We ran DFT-r2SCAN on sodium thallium indium oxide (Na₂TlInO₄) (space group P2/m, #10) and found that its a-axis hole mass m_h,a is 2.4 m0, its effective mass of holes in the b direction is 2.7 m0 and its effective hole mass along the ab-plane normal is 28 m0.

We ran DFT-r2SCAN on CaNb₂O(P₄O₁₃)(P₂O₇) (space group C2/m, #12) and found that its effective mass of holes in the b direction is 1.6 m0 and its m_h* (6° from a*) is 29 m0.

We ran r²SCAN+rVV10 on ZnV2O2F8 (space group P-1) and found that its m*_h (∥ [11̄0]) is 2.5 m0, its hole effective mass at 23° from the normal to the ab plane is 11 m0 and its hole effective mass at 10° from [111] is 44 m0.

When CsAg3Se2 (space group C2/m) is calculated with r²SCAN+rVV10, the effective mass of holes in the b direction is 0.25 m0, the m_h* (5° from a*) is 3.1 m0 and the hole band mass in a direction inclined at 5° to [001] is 5.8 m0.

When Cs2LiIrBr6 (space group P-3m1) is calculated with r²SCAN+rVV10, the m* of holes parallel to the (001) plane is 4.0 m0 and the hole effective mass along c is 2.1 m0.

We ran DFT-r2SCAN on Pb₂MgTeO₈ (space group Cmmm, #65) and found that its a-axis hole mass m_h,a is 1.8 m0, its effective mass of holes in the b direction is 1.9 m0 and its hole effective mass along c is 2.2 m0.

We ran r²SCAN+rVV10 on Ag2PbCdCl6 (space group R-3) and found that its m* of holes parallel to the (001) plane is 3.8 m0 and its hole effective mass along c is 6.6 m0.

When nickel ruthenium fluoride (NiRuF₅) (space group C2/c, #15) is calculated with r²SCAN+U, the m*_h (∥ [101]) is 1.7 m0 and the m*_h (∥ [101̄]) is 45 m0.

When AcZnPa2N5 (space group I4/mcm) is calculated with DFT-r2SCAN, the m* of holes parallel to the (001) plane is 0.72 m0 and the hole effective mass along c is 0.74 m0.

When HfP₂O₇ (space group P2₁/c, #14) is calculated with DFT-r2SCAN, the m* of holes at 4° from the a-axis is 2.2 m0, the hole effective mass at 4° from the normal to the ab plane is 6.1 m0 and the effective mass of holes in the b direction is 13 m0.

We ran r²SCAN+U+rVV10 on cobalt iron chloride (CoFeCl₄) (space group P4̄2c, #112) and found that its m* of holes parallel to the (001) plane is 3.7 m0.

When francium copper arsenide (Fr₃Cu₃As₂) (space group R3̄m, #166) is calculated with r²SCAN+rVV10, the m* of holes parallel to the (001) plane is 1.3 m0 and the hole effective mass along c is 1.0 m0.

When Na3MoO4Cl (space group P4/nmm) is calculated with DFT-r2SCAN, the m* of holes parallel to the (001) plane is 43 m0 and the hole effective mass along c is 8.3 m0.

When YbAl₃(BO₃)₄ (space group R32, #155) is calculated with DFT-r2SCAN, the m* of holes parallel to the (001) plane is 18 m0.

When NaAuI2 (space group R-3m) is calculated with r²SCAN+rVV10, the m* of holes parallel to the (001) plane is 1.8 m0 and the hole effective mass along c is 1.1 m0.

We ran r²SCAN+rVV10 on rubidium potassium lithium chloride (RbK₂LiCl₄) (space group Cmcm, #63) and found that its a-axis hole mass m_h,a is 2.4 m0 and its effective mass of holes in the b direction is 42 m0.

We ran DFT-r2SCAN on ZrTa(PO4)3 (space group R3c) and found that its m* of holes parallel to the (001) plane is 6.2 m0 and its hole effective mass along c is 5.4 m0.

When radium calcium iron oxide (RaCaFe₄O₈) (space group P3̄1m, #162) is calculated with r²SCAN+U, the m* of holes parallel to the (001) plane is 5.0 m0 and the hole effective mass along c is 3.5 m0.

We ran r²SCAN+rVV10 on K2BiAlTe4 (space group I-42m) and found that its m* of holes parallel to the (001) plane is 0.99 m0 and its hole effective mass along c is 0.23 m0.

When sodium thallium fluoride (Na₄TlF₅) (space group C2/m, #12) is calculated with DFT-r2SCAN, the effective mass of holes in the b direction is 0.85 m0.

When Cs3AtO4 (space group Imm2) is calculated with r²SCAN+rVV10, the effective mass of holes in the b direction is 0.49 m0 and the a-axis hole mass m_h,a is 34 m0.

We ran r²SCAN+U on perovskite SmCrO₃ and found that its a-axis hole mass m_h,a is 3.4 m0, its effective mass of holes in the b direction is 3.9 m0 and its hole effective mass along c is 4.1 m0.

When CsAuPuTe3 (space group P21/m) is calculated with r²SCAN+rVV10, the m* of holes at 2° from the a-axis is 0.85 m0, the effective mass of holes in the b direction is 3.9 m0 and the hole effective mass at 2° from the normal to the ab plane is 10 m0.

When YSiBO₅ (space group P3₁21, #152) is calculated with DFT-r2SCAN, the m* of holes parallel to the (001) plane is 11 m0 and the hole effective mass along c is 0.49 m0.

We ran r²SCAN+rVV10 on C₁₁H₁₇NO₉Zn (space group P1, #1) and found that its hole effective mass at 3° from [11̄0] is 4.3 m0, its hole effective mass at 5° from [110] is 14 m0 and its hole effective mass at 6° from the normal to the ab plane is 20 m0.

We ran r²SCAN+rVV10 on Sr8Bi4H2O (space group I4/mmm) and found that its m* of holes parallel to the (001) plane is 0.43 m0 and its hole effective mass along c is 4.1 m0.

We ran r²SCAN+rVV10 on C₁₀H₁₂N₂ (space group P2₁/c, #14) and found that its hole band mass in a direction inclined at 9° to [001] is 1.4 m0, its effective mass of holes in the b direction is 2.6 m0 and its m_h* (9° from a*) is 5.7 m0.

When sodium aluminum boride (NaAlB₁₄) (space group Imma, #74) is calculated with DFT-r2SCAN, the effective mass of holes in the b direction is 0.59 m0, the a-axis hole mass m_h,a is 0.94 m0 and the hole effective mass along c is 1.2 m0.

When Sr2AcPaSb4 (space group P2/m) is calculated with r²SCAN+rVV10, the hole effective mass at 11° from [101] is 0.21 m0, the effective mass of holes in the b direction is 0.63 m0 and the hole effective mass at 11° from [101̄] is 1.3 m0.

When SmPaSe4 (space group C2/m) is calculated with r²SCAN+rVV10, the hole effective mass at 2° from the normal to the ab plane is 0.39 m0, the effective mass of holes in the b direction is 0.58 m0 and the m* of holes at 2° from the a-axis is 1.6 m0.

We ran DFT-r2SCAN on lithium lead chromium oxide (Li₄PbCrO₆) (space group C2, #5) and found that its hole effective mass at 2° from [101̄] is 9.3 m0, its effective mass of holes in the b direction is 12 m0 and its m*_h (∥ [101]) is 14 m0.

We ran DFT-r2SCAN on strontium iron nitride (Sr₃FeN₃) (space group Cmcm, #63) and found that its a-axis hole mass m_h,a is 0.75 m0, its effective mass of holes in the b direction is 2.4 m0 and its hole effective mass along c is 39 m0.